## PbCu(OH)4·H2O (space group P1)
r2SCAN results
density ρ: 3.89 g/cc
energy above the lowest-energy combination of other phases: 43 meV per atom
cohesion energy: 3.68 eV/atom

## Heusler HfNi2Al (space group Fm-3m)
LDA results
average volume per atom: 13.3 Å³ per atom

## Ca1 Nb1 O3 (space group Imma)
r2SCAN results
charge-current spin polarization Pj (majority spin positive): 3 %
ħω_p (minimum over directions): 3.97 eV
max. eigenvalue of the ωp tensor: 4.37 eV
resistivity scaling figure of merit ρ0 × λ: 14.5 10⁻¹⁶ Ω m²
(ρλ)_min (best transport axis): 13.5 10⁻¹⁶ Ω m²
ρ0λ along the worst transport axis: 15.4 10⁻¹⁶ Ω m²

## Al3 Cs1 (space group I-4m2)
HSE06 results
calculated electronic band gap: 0.18 eV